Computed values

When tetragonal Sn4Zn3AgBa2 in P-4m2 is calculated with r²SCAN, the energy above hull is 7 meV/atom, the cohesive energy is 2.89 eV/atom, the states at Fermi level is 0.28 per eV per atom, the unenhanced Sommerfeld coefficient is 6.5 mJ/(mol K²), the density is 6.76 g/cm³ and the formation energy with spin-orbit coupling is -0.452 eV/atom.
We ran r²SCAN on TaFeB2 in Pnma and found that its energy above hull is 0.0 meV/atom, its cohesive energy is 6.84 eV/atom, its states at Fermi level is 0.18 per eV per atom, its unenhanced Sommerfeld coefficient is 1.72 mJ/(mol K²), its density is 11.08 g/cm³ and its formation energy with spin-orbit coupling is -0.591 eV/atom.
When the (10-10) surface of TiTaAl in P63/mmc (3.9 Å film) is calculated with PBEsol+DMFT, the electronic heat capacity coefficient γ is 9.903 mJ/(mol K²).
We ran r²SCAN on NaSrCd2F8 in Pmmm and found that its energy above hull is 60 meV/atom, its cohesive energy is 3.75 eV/atom, its states at Fermi level is 0.58 per eV per atom, its unenhanced Sommerfeld coefficient is 16.4 mJ/(mol K²) and its density is 4.91 g/cm³.
When cubic trifluoramine (NF3) in P2_13 is calculated with a learned potential, harmonic, on a structure that the potential relaxed and DFT didn't, the ratio of the lowest phonon gap's upper edge to its lower (1 if there is no gap) by a learned potential is 6.81, the zero-point energy by a learned potential is 74.5 meV per atom and the vibrational entropy at 298 K by a learned potential is 140.4 J/(mol K).
We ran PBEsol+DMFT on orthorhombic V2WC in Cmcm and found that its electronic heat capacity coefficient γ is 4.732 mJ/(mol K²).
We ran harmonic phonons (r²SCAN+U, with PBEsol+U's Born charges) on pyrophanite (MnTiO3) in R-3 and found that its ratio of the lowest phonon gap's upper edge to its lower (1 if there is no gap) by r2SCAN+U is 1, its zero-point energy by r2SCAN+U is 66.7 meV per atom, its vibrational entropy at 298 K by r2SCAN+U is 90.0 J/(mol K) and its harmonic heat capacity at 298 K by r2SCAN+U is 95.5 J/(mol K). Measurements on it find a standard entropy of 25.3 cal/(mol K) (298 K) and a heat capacity of 23.86 cal/(mol K) (298 K).
When Li3U2PuS6 in C2/m is calculated with r²SCAN, the energy above hull is 37 meV/atom, the cohesive energy is 4.85 eV/atom, the states at Fermi level is 0.21 per eV per atom, the unenhanced Sommerfeld coefficient is 6.0 mJ/(mol K²), the density is 6.04 g/cm³ and the formation energy with spin-orbit coupling is -1.777 eV/atom.